Calculated properties

double perovskite Ca₂CoTeO₆, temperature: 300 | Boltzmann equation in PET-OMat, on a structure that the potential relaxed and DFT didn't (remark: without scattering by spins) | mean lattice thermal conductivity at 300 K by the Boltzmann equation in a learned potential 3.68 W/(m K) | lattice thermal conductivity in its best direction at 300 K by the Boltzmann equation in a learned potential 3.96 W/(m K) | lattice thermal conductivity in its worst direction at 300 K by the Boltzmann equation in a learned potential 3.43 W/(m K) | ratio of the best direction's lattice thermal conductivity to the worst's at 300 K by the Boltzmann equation in a learned potential 1.16 | mean lattice thermal conductivity with one isotope of each element at 300 K by the Boltzmann equation in a learned potential 3.70 W/(m K) | lattice thermal conductivity along a at 300 K by the Boltzmann equation in a learned potential 3.90 W/(m K)
K₂B₂S₅ (Pbcn, #60), temperature: 300 | Boltzmann equation in PET-MAD, on a structure that the potential relaxed and DFT didn't | mean lattice thermal conductivity at 300 K by the Boltzmann equation in a learned potential 0.45 W/(m K) | lattice thermal conductivity in its best direction at 300 K by the Boltzmann equation in a learned potential 0.57 W/(m K) | lattice thermal conductivity in its worst direction at 300 K by the Boltzmann equation in a learned potential 0.38 W/(m K) | ratio of the best direction's lattice thermal conductivity to the worst's at 300 K by the Boltzmann equation in a learned potential 1.49 | mean lattice thermal conductivity with one isotope of each element at 300 K by the Boltzmann equation in a learned potential 0.45 W/(m K) | mean width of the phonons, as a share of their frequency, at 300 K by the Boltzmann equation in a learned potential 7.33 %
Mg₂Sn₃O₈ (C2/m, #12), temperature: 300 | Boltzmann equation in PET-MAD, on a structure that the potential relaxed and DFT didn't | mean lattice thermal conductivity at 300 K by the Boltzmann equation in a learned potential 12.60 W/(m K) | lattice thermal conductivity in its best direction at 300 K by the Boltzmann equation in a learned potential 16.42 W/(m K) | lattice thermal conductivity in its worst direction at 300 K by the Boltzmann equation in a learned potential 7.32 W/(m K) | ratio of the best direction's lattice thermal conductivity to the worst's at 300 K by the Boltzmann equation in a learned potential 2.24 | mean lattice thermal conductivity with one isotope of each element at 300 K by the Boltzmann equation in a learned potential 12.92 W/(m K) | mean width of the phonons, as a share of their frequency, at 300 K by the Boltzmann equation in a learned potential 1.60 %